Computed values

Within r2SCAN, Na2BaTiO4 (I-42m, tetragonal) (remark: without LO-TO splitting) is found to have a highest zone-center phonon of 724 cm⁻¹.